{"compound": "ScVB4", "space_group": "P6/mmm", "method": "MS-B86bl", "cell volume [Å³]": 53.32, "number of atoms in the cell": 6, "volume per atom [Å³]": 8.886}
{"compound": "CoIrNi6Ge4Si4", "space_group": "Pm", "method": "PBE", "cell volume [Å³]": 211.7, "number of atoms in the cell": 16}
{"compound": "Bi4Te4I3Cl", "space_group": "Cm", "method": "LDA", "cell volume [Å³]": 846.1, "number of atoms in the cell": 24}
{"compound": "Na2SnI4", "space_group": "Cmmm", "method": "PET-OMat-S (machine-learned potential)", "cell volume (14 atoms) [Å³]": 561.4}
{"compound": "V2SiC", "space_group": "P63/mmc", "method": "r2SCAN", "cell volume [Å³]": 89.36, "number of atoms in the cell": 8}
{"compound": "La8TcNi", "space_group": "I-4m2", "method": "r2SCAN", "cell volume (Z = 2) [Å³]": 677.8}
{"compound": "pyrite-type platinum diarsenide", "method": "PET-MAD-S 1.6 (machine-learned potential)", "cell volume (12 atoms) [Å³]": 218.3}
{"compound": "Ni2TaAl", "space_group": "Fm-3m", "method": "vdW-DF2", "cell volume (16 atoms) [Å³]": 226.2}
{"compound": "AgBiS", "space_group": "P1", "method": "PBEsol", "cell volume [Å³]": 148.9, "number of atoms in the cell": 6}
{"compound": "VPt4", "space_group": "I4/m", "method": "r2SCAN", "cell volume [Å³]": 148.0, "number of formula units Z": 2}
{"compound": "MgTa2O6", "space_group": "Cmmm", "method": "SevenNet-0 (machine-learned potential)", "cell volume [Å³]": 424.3, "number of formula units Z": 4}
{"compound": "HfNb4SnC4", "space_group": "R3m", "method": "PBEsol", "cell volume (hexagonal axes) [Å³]": 390.9, "number of atoms in the cell": 30, "volume per atom [Å³]": 13.03}
{"compound": "LiIn", "space_group": "R-3m", "method": "optB88-vdW", "cell volume (hexagonal axes) [Å³]": 132.7, "number of atoms in the cell": 6}
{"compound": "cubic Laves phase ZrV2", "method": "BEEF-vdW", "cell volume (24 atoms) [Å³]": 399.4, "volume per atom [Å³]": 16.64}
{"compound": "Ag5In12Sn", "space_group": "I422", "method": "r2SCAN", "cell volume (Z = 2) [Å³]": 838.1}
{"compound": "CuPtTe4", "space_group": "P2/m", "method": "r2SCAN+rVV10", "cell volume (Z = 1) [Å³]": 145.6}
{"compound": "CsGaOTe", "space_group": "Pmm2", "method": "PBEsol", "cell volume [Å³]": 115.1, "number of formula units Z": 1}
{"compound": "Ir3O7", "space_group": "Immm", "method": "r2SCAN", "cell volume [Å³]": 478.0, "number of atoms in the cell": 40}
{"compound": "Sc3Be4Ge4", "space_group": "P-3m1", "method": "r2SCAN", "cell volume (Z = 1) [Å³]": 172.3}
{"compound": "NaLiTaNbO6", "space_group": "R3", "method": "MACE-MPA-0 (machine-learned potential)", "cell volume (hexagonal axes) [Å³]": 376.2, "number of formula units Z": 3}
{"compound": "WMoS2Se2", "space_group": "P3m1", "method": "PBE+D3(BJ)", "cell volume [Å³]": 221.9, "number of formula units Z": 2}
{"compound": "chalcopyrite NaPN2", "space_group": "I-42d", "method": "r2SCAN", "cell volume [Å³]": 171.7, "number of atoms in the cell": 16}
{"compound": "Y2ScSi2", "space_group": "P4/mbm", "method": "r2SCAN", "cell volume (10 atoms) [Å³]": 223.1, "volume per atom [Å³]": 22.31}
{"compound": "NaGdTiO4", "space_group": "Pbcm", "method": "r2SCAN", "cell volume [Å³]": 353.4, "number of formula units Z": 4, "volume per atom [Å³]": 12.62}